{"formula": "monoclinic Cd3Mg2S4Te", "sg": "C2, no. 5", "xc": "DFT (r2SCAN)", "ΔEf [eV per atom]": -1.04}